Calculated properties

PBEsol predicts that Cr2B3 (space group Cmcm, #63) has a cell volume (20 atoms) of 153.0 Å³.
PBEsol gives CaZn (space group Cmcm, #63) a cell volume (8 atoms) of 201.9 Å³ and a volume per atom of 25.24 Å³.